Simulation summary

Ag₃PTe₄ [Pmn2₁, No. 31] by r2SCAN+rVV10 -> bulk modulus 41 GPa